First-principles data

Compound; Space group; Theory; Electronic specific-heat coefficient γ [mJ/(mol K²)]
TiWPtAl3; Amm2; PBEsol+DMFT; 4.026